DFT results

compound	space group	functional	result
As₃Mn₃Na₃O₁₅Sm	P6₃/m, #176	r²SCAN+U	magnitude of C_Q(Mn) 17.2 MHz; maximum manganese nuclear quadrupole resonance (NQR) frequency 4.55 MHz; principal component of the electric field gradient at the arsenic site -7.33 ×10²¹ V/m²; asymmetry parameter of the electric field gradient at As 0.05; magnitude of C_Q(As) 55.1 MHz; maximum arsenic nuclear quadrupole resonance (NQR) frequency 27.6 MHz
HfNb₃Ta₂	P4/mmm, #123	r2SCAN meta-GGA	magnitude of C_Q(Ta) 285 MHz; maximum tantalum nuclear quadrupole resonance (NQR) frequency 61.0 MHz
BiLa₂Pd₄Sn₃	P4̄m2, #115	r2SCAN meta-GGA	magnitude of C_Q(Bi) 414 MHz; maximum bismuth nuclear quadrupole resonance (NQR) frequency 69.0 MHz
Co₃RuSc₂	R3̄m, #166	r2SCAN meta-GGA	magnitude of C_Q(Co) 47.8 MHz; maximum cobalt nuclear quadrupole resonance (NQR) frequency 10.2 MHz; principal component of the electric field gradient at the ruthenium site -5.95 ×10²¹ V/m²; asymmetry parameter of the electric field gradient at Ru 0.00; magnitude of C_Q(Ru) 66.2 MHz; maximum ruthenium nuclear quadrupole resonance (NQR) frequency 19.8 MHz
KLa2PtO5	P4/mbm	r2SCAN meta-GGA	magnitude of C_Q(La) 58.7 MHz; maximum lanthanum nuclear quadrupole resonance (NQR) frequency 12.5 MHz
N₃NaTi₂	Cmcm, #63	r2SCAN meta-GGA	magnitude of C_Q(Ti) 15.7 MHz; maximum titanium nuclear quadrupole resonance (NQR) frequency 3.32 MHz
AlIrRhY₂	Imm2, #44	r2SCAN meta-GGA	magnitude of C_Q(Al) 16.2 MHz; maximum aluminum nuclear quadrupole resonance (NQR) frequency 4.61 MHz
AgO₆Te₂	P3̄1m, #162	r2SCAN meta-GGA	magnitude of C_Q(O) 7.99 MHz; maximum oxygen nuclear quadrupole resonance (NQR) frequency 2.21 MHz
CoGaZn₂	Pmmn, #59	r2SCAN meta-GGA	magnitude of C_Q(Zn) 5.36 MHz; maximum zinc nuclear quadrupole resonance (NQR) frequency 1.50 MHz; principal component of the electric field gradient at the gallium site 5.76 ×10²¹ V/m²; asymmetry parameter of the electric field gradient at Ga 0.36; magnitude of C_Q(Ga) 23.8 MHz; maximum gallium nuclear quadrupole resonance (NQR) frequency 12.1 MHz
Cs2TaF7	C2/c	r2SCAN meta-GGA	magnitude of C_Q(Ta) 1440 MHz; maximum tantalum nuclear quadrupole resonance (NQR) frequency 284 MHz
VIr2Zn2	Cmmm	r2SCAN meta-GGA	magnitude of C_Q(Zn) 3.75 MHz; maximum zinc nuclear quadrupole resonance (NQR) frequency 1.06 MHz
In₆PtSr₂	P3̄m1, #164	r2SCAN meta-GGA	magnitude of C_Q(In) 145 MHz; maximum indium nuclear quadrupole resonance (NQR) frequency 24.0 MHz
LaPt3Ga2	P6/mmm	r2SCAN meta-GGA	magnitude of C_Q(Ga) 31.9 MHz; maximum gallium nuclear quadrupole resonance (NQR) frequency 15.9 MHz
C₄H₁₂CuN₂O₄	P2₁/c, #14	r²SCAN+rVV10	magnitude of C_Q(Cu) 30.9 MHz; maximum copper nuclear quadrupole resonance (NQR) frequency 16.6 MHz
Ca2Pd4GaSn3	P-4m2	r2SCAN meta-GGA	magnitude of C_Q(Ga) 11.1 MHz; maximum gallium nuclear quadrupole resonance (NQR) frequency 5.57 MHz
BGaNbTa	P3̄m1, #164	r2SCAN meta-GGA	magnitude of C_Q(Nb) 29.7 MHz; maximum niobium nuclear quadrupole resonance (NQR) frequency 4.95 MHz; principal component of the electric field gradient at the gallium site -13.6 ×10²¹ V/m²; asymmetry parameter of the electric field gradient at Ga 0.00; magnitude of C_Q(Ga) 56.1 MHz; maximum gallium nuclear quadrupole resonance (NQR) frequency 28.0 MHz